Calculated properties

When 6R-CaGe2 in R-3m is calculated with HSE06 + spin-orbit coupling, the undoped Seebeck coefficient (a, 300 K) is -56 μV/K, the undoped Seebeck coefficient (a, 600 K) is -88 μV/K, the undoped Seebeck coefficient (a, 900 K) is -106 μV/K, the undoped Seebeck coefficient (c, 300 K) is -7 μV/K and the undoped Seebeck coefficient (c, 600 K) is -4 μV/K. When SrCuNb2O6F in I-4m2 is calculated with r2SCAN + spin-orbit coupling (remark: The undoped crystal's own electrons and holes change the coefficient by 10 μV/K or more up to 10²⁰ per cm³ at 300 K, up to 10²¹ at 600 K and up to 10²¹ at 900 K, and the second set's often at heavier doping and lower temperature too. Those values, of which some even have their sign reversed, hang on the gap, and on giving electrons and holes the same relaxation time. r2SCAN usually makes a gap too narrow. HSE06 gives these bands a gap of 1.28 eV; The holes are so heavy that they may hop rather than move in bands, which the calculation assumes), the undoped Seebeck coefficient (300 K) is -304 μV/K, the undoped Seebeck coefficient (600 K) is -200 μV/K and the undoped Seebeck coefficient (900 K) is -165 μV/K. When AgCd2GaTe4 in I-42m is calculated with r2SCAN + spin-orbit coupling (remark: The undoped crystal's own electrons and holes change the coefficient by 10 μV/K or more up to 10¹⁸ per cm³ at 900 K, and the second set's often at heavier doping and lower temperature too. Those values hang on the gap, and on giving electrons and holes the same relaxation time. r2SCAN usually makes a gap too narrow. HSE06 gives these bands a gap of 1.18 eV), the undoped Seebeck coefficient (600 K) is -467 μV/K and the undoped Seebeck coefficient (900 K) is -305 μV/K. We ran HSE06 + spin-orbit coupling on LuHCl in R-3m and found that its undoped Seebeck coefficient (300 K) is -21 μV/K, its undoped Seebeck coefficient (600 K) is -29 μV/K and its undoped Seebeck coefficient (900 K) is -32 μV/K. We ran r2SCAN + spin-orbit coupling on Bi2Cu2O2TeSe in P4mm (remark: The undoped crystal's own electrons and holes change the coefficient by 10 μV/K or more up to 10²⁰ per cm³ at 300 K, up to 10²⁰ at 600 K and up to 10²¹ at 900 K, and the second set's often at heavier doping and lower temperature too. Those values, of which some even have their sign reversed, hang on the gap, and on giving electrons and holes the same relaxation time. r2SCAN can close a real gap. HSE06 gives these bands a gap of 0.24 eV) and found that its undoped Seebeck coefficient (a, 300 K) is 15 μV/K, its undoped Seebeck coefficient (a, 600 K) is 12 μV/K, its undoped Seebeck coefficient (a, 900 K) is -5 μV/K, its undoped Seebeck coefficient (c, 300 K) is 190 μV/K and its undoped Seebeck coefficient (c, 900 K) is -158 μV/K. We ran r2SCAN + spin-orbit coupling on AgSnAsTe3 in P2_1/m (remark: The undoped crystal's own electrons and holes change the coefficient by 10 μV/K or more up to 10¹⁹ per cm³ at 600 K and up to 10²⁰ at 900 K, and the second set's often at heavier doping and lower temperature too. Those values, of which some even have their sign reversed, hang on the gap, and on giving electrons and holes the same relaxation time. r2SCAN usually makes a gap too narrow. HSE06 gives these bands a gap of 0.54 eV) and found that its undoped Seebeck coefficient (300 K) is -70 μV/K, its undoped Seebeck coefficient (600 K) is -102 μV/K and its undoped Seebeck coefficient (900 K) is -106 μV/K. When YPSe3S in P-1 is calculated with r2SCAN + spin-orbit coupling, the undoped Seebeck coefficient (best conducting, 900 K) is -229 μV/K, the undoped Seebeck coefficient (second, 900 K) is -798 μV/K and the undoped Seebeck coefficient (third, 900 K) is 417 μV/K. We ran HSE06 + spin-orbit coupling on tetragonal CsAuI3 perovskite in I4/mmm and found that its undoped Seebeck coefficient (600 K) is -25 μV/K and its undoped Seebeck coefficient (900 K) is -25 μV/K. When SrYCuTe2S in Cmcm is calculated with HSE06 + spin-orbit coupling, the undoped Seebeck coefficient (600 K) is -48 μV/K and the undoped Seebeck coefficient (900 K) is -42 μV/K. We ran r2SCAN + spin-orbit coupling on LaAs2P in Pm (remark: The undoped crystal's own electrons and holes change the coefficient by 10 μV/K or more up to 10¹⁹ per cm³ at 300 K, up to 10²⁰ at 600 K and up to 10²¹ at 900 K, and the second set's often at heavier doping and lower temperature too. Those values, of which some even have their sign reversed, hang on the overlap, and on giving electrons and holes the same relaxation time. r2SCAN can close a real gap. HSE06 gives these bands no gap) and found that its undoped Seebeck coefficient (third, 300 K) is 170 μV/K, its undoped Seebeck coefficient (third, 600 K) is 140 μV/K and its undoped Seebeck coefficient (third, 900 K) is 114 μV/K. When YZnGe in P6_3/mmc is calculated with r2SCAN + spin-orbit coupling (remark: The undoped crystal's own electrons and holes change the coefficient by 10 μV/K or more up to 10²¹ per cm³ at 300 K, up to 10²¹ at 600 K and up to 10²¹ at 900 K, and the second set's often at heavier doping and lower temperature too. Those values, of which some even have their sign reversed, hang on the overlap, and on giving electrons and holes the same relaxation time. r2SCAN can close a real gap. HSE06 gives these bands no gap), the undoped Seebeck coefficient (600 K) is -13 μV/K and the undoped Seebeck coefficient (900 K) is -17 μV/K. We ran HSE06 + spin-orbit coupling on TeSeO in P2_1/m and found that its undoped Seebeck coefficient (best conducting, 900 K) is -891 μV/K, its undoped Seebeck coefficient (second, 900 K) is -394 μV/K and its undoped Seebeck coefficient (third, 900 K) is 578 μV/K. We ran r2SCAN + spin-orbit coupling on NaP15 in P-1 and found that its undoped Seebeck coefficient (best conducting, 900 K) is -570 μV/K, its undoped Seebeck coefficient (second, 900 K) is -144 μV/K and its undoped Seebeck coefficient (third, 900 K) is -402 μV/K. We ran HSE06 + spin-orbit coupling on TeSe5 in C2 and found that its undoped Seebeck coefficient (best conducting, 900 K) is 90 μV/K. When MgCdSi2As4 in I-4 is calculated with r2SCAN + spin-orbit coupling, the undoped Seebeck coefficient (900 K) is -365 μV/K. We ran r2SCAN + spin-orbit coupling on Au3GeP7 in P2_1/m (remark: The undoped crystal's own electrons and holes change the coefficient by 10 μV/K or more up to 10²⁰ per cm³ at 300 K, up to 10²¹ at 600 K and up to 10²¹ at 900 K, and the second set's often at heavier doping and lower temperature too. Those values hang on the overlap, and on giving electrons and holes the same relaxation time. r2SCAN can close a real gap. HSE06 gives these bands no gap) and found that its undoped Seebeck coefficient (best conducting, 300 K) is 47 μV/K, its undoped Seebeck coefficient (best conducting, 600 K) is 65 μV/K, its undoped Seebeck coefficient (best conducting, 900 K) is 73 μV/K, its undoped Seebeck coefficient (second, 300 K) is -36 μV/K, its undoped Seebeck coefficient (second, 600 K) is -66 μV/K and its undoped Seebeck coefficient (second, 900 K) is -85 μV/K. When Ba2InAsS5 in Cmc2_1 is calculated with HSE06 + spin-orbit coupling, the undoped Seebeck coefficient (900 K) is -162 μV/K. When Sr3In4Pb in Cmcm is calculated with HSE06 + spin-orbit coupling, the undoped Seebeck coefficient (300 K) is 2 μV/K, the undoped Seebeck coefficient (600 K) is 3 μV/K and the undoped Seebeck coefficient (900 K) is 4 μV/K. We ran HSE06 + spin-orbit coupling on BaPtF in R-3m and found that its undoped Seebeck coefficient (600 K) is -162 μV/K and its undoped Seebeck coefficient (900 K) is -104 μV/K. We ran r2SCAN + spin-orbit coupling on BaAl2Te4 in P4/nbm and found that its undoped Seebeck coefficient (900 K) is -510 μV/K. When CuHg2InS4 in Pmn2_1 is calculated with r2SCAN + spin-orbit coupling (remark: The undoped crystal's own electrons and holes change the coefficient by 10 μV/K or more up to 10¹⁹ per cm³ at 300 K, up to 10²⁰ at 600 K and up to 10²⁰ at 900 K, and the second set's often at heavier doping and lower temperature too. Those values, of which some even have their sign reversed, hang on the gap, and on giving electrons and holes the same relaxation time. r2SCAN usually makes a gap too narrow. HSE06 gives these bands a gap of 0.73 eV), the undoped Seebeck coefficient (c, 300 K) is -92 μV/K, the undoped Seebeck coefficient (c, 600 K) is -87 μV/K and the undoped Seebeck coefficient (c, 900 K) is -86 μV/K. When Cu2In2Te3S in C2 is calculated with r2SCAN + spin-orbit coupling (remark: The undoped crystal's own electrons and holes change the coefficient by 10 μV/K or more up to 10¹⁸ per cm³ at 600 K and up to 10¹⁹ at 900 K, and the second set's often at heavier doping and lower temperature too. Those values, of which some even have their sign reversed, hang on the gap, and on giving electrons and holes the same relaxation time. r2SCAN usually makes a gap too narrow. HSE06 gives these bands a gap of 0.85 eV), the undoped Seebeck coefficient (best conducting, 300 K) is -398 μV/K, the undoped Seebeck coefficient (best conducting, 600 K) is -212 μV/K, the undoped Seebeck coefficient (best conducting, 900 K) is -160 μV/K, the undoped Seebeck coefficient (second, 300 K) is -450 μV/K, the undoped Seebeck coefficient (second, 600 K) is -222 μV/K and the undoped Seebeck coefficient (second, 900 K) is -160 μV/K. We ran HSE06 + spin-orbit coupling on BaCaSi in P4/nmm and found that its undoped Seebeck coefficient (300 K) is -552 μV/K, its undoped Seebeck coefficient (600 K) is -282 μV/K and its undoped Seebeck coefficient (900 K) is -192 μV/K. We ran HSE06 + spin-orbit coupling on Ag2GeTe2Se in Cmc2_1 and found that its undoped Seebeck coefficient (a, 300 K) is -681 μV/K, its undoped Seebeck coefficient (a, 600 K) is -341 μV/K, its undoped Seebeck coefficient (a, 900 K) is -221 μV/K, its undoped Seebeck coefficient (b, 300 K) is -648 μV/K, its undoped Seebeck coefficient (b, 600 K) is -294 μV/K and its undoped Seebeck coefficient (b, 900 K) is -165 μV/K. When wurtzite-stannite Cu2HgSiSe4 is calculated with r2SCAN + spin-orbit coupling (remark: The undoped crystal's own electrons and holes change the coefficient by 10 μV/K or more up to 10¹⁹ per cm³ at 600 K and up to 10²⁰ at 900 K, and the second set's often at heavier doping and lower temperature too. Those values, of which some even have their sign reversed, hang on the gap, and on giving electrons and holes the same relaxation time. r2SCAN usually makes a gap too narrow. HSE06 gives these bands a gap of 1.01 eV), the undoped Seebeck coefficient (a, 300 K) is -307 μV/K, the undoped Seebeck coefficient (a, 600 K) is -170 μV/K, the undoped Seebeck coefficient (a, 900 K) is -131 μV/K, the undoped Seebeck coefficient (b, 300 K) is -432 μV/K, the undoped Seebeck coefficient (b, 600 K) is -223 μV/K and the undoped Seebeck coefficient (b, 900 K) is -158 μV/K. We ran HSE06 + spin-orbit coupling on BiSiSe3 in R-3 and found that its undoped Seebeck coefficient (a, 600 K) is -408 μV/K, its undoped Seebeck coefficient (a, 900 K) is -243 μV/K, its undoped Seebeck coefficient (c, 600 K) is 444 μV/K and its undoped Seebeck coefficient (c, 900 K) is 397 μV/K. We ran r2SCAN + spin-orbit coupling on Ag3BiCd2O6 in C2/m (remark: The undoped crystal's own electrons and holes change the coefficient by 10 μV/K or more up to 10²¹ per cm³ at 300 K, up to 10²¹ at 600 K and up to 10²¹ at 900 K, and the second set's often at heavier doping and lower temperature too. Those values, of which some even have their sign reversed, hang on the overlap, and on giving electrons and holes the same relaxation time. r2SCAN can close a real gap. HSE06 gives these bands a gap of 0.76 eV) and found that its undoped Seebeck coefficient (best conducting, 300 K) is 0 μV/K, its undoped Seebeck coefficient (best conducting, 600 K) is -22 μV/K, its undoped Seebeck coefficient (best conducting, 900 K) is -35 μV/K, its undoped Seebeck coefficient (second, 300 K) is 19 μV/K, its undoped Seebeck coefficient (second, 600 K) is 6 μV/K and its undoped Seebeck coefficient (second, 900 K) is -2 μV/K. We ran HSE06 + spin-orbit coupling on IrBiP in P2_1/c and found that its undoped Seebeck coefficient (third, 300 K) is 152 μV/K, its undoped Seebeck coefficient (third, 600 K) is 103 μV/K and its undoped Seebeck coefficient (third, 900 K) is 50 μV/K. When WMo2Se4S2 in P3m1 is calculated with HSE06 + spin-orbit coupling, the undoped Seebeck coefficient (600 K) is -436 μV/K and the undoped Seebeck coefficient (900 K) is -293 μV/K. We ran r2SCAN + spin-orbit coupling on AgBiOS in P4/nmm (remark: The undoped crystal's own electrons and holes change the coefficient by 10 μV/K or more up to 10¹⁸ per cm³ at 600 K and up to 10¹⁹ at 900 K, and the second set's often at heavier doping and lower temperature too. Those values, of which some even have their sign reversed, hang on the gap, and on giving electrons and holes the same relaxation time. r2SCAN usually makes a gap too narrow. HSE06 gives these bands a gap of 1.12 eV) and found that its undoped Seebeck coefficient (600 K) is -201 μV/K and its undoped Seebeck coefficient (900 K) is -160 μV/K. We ran r2SCAN + spin-orbit coupling on beta-silver gallate (remark: The undoped crystal's own electrons and holes change the coefficient by 10 μV/K or more up to 10¹⁹ per cm³ at 600 K and up to 10²⁰ at 900 K, and the second set's often at heavier doping and lower temperature too. Those values, of which some even have their sign reversed, hang on the gap, and on giving electrons and holes the same relaxation time. r2SCAN usually makes a gap too narrow. HSE06 gives these bands a gap of 1.78 eV; The holes are so heavy that they may hop rather than move in bands, which the calculation assumes) and found that its undoped Seebeck coefficient (a, 600 K) is -470 μV/K, its undoped Seebeck coefficient (a, 900 K) is -313 μV/K, its undoped Seebeck coefficient (b, 600 K) is -446 μV/K, its undoped Seebeck coefficient (b, 900 K) is -298 μV/K, its undoped Seebeck coefficient (c, 600 K) is -462 μV/K and its undoped Seebeck coefficient (c, 900 K) is -306 μV/K. We ran HSE06 + spin-orbit coupling on LaMoN3 in R3c and found that its undoped Seebeck coefficient (a, 900 K) is -198 μV/K and its undoped Seebeck coefficient (c, 900 K) is -239 μV/K.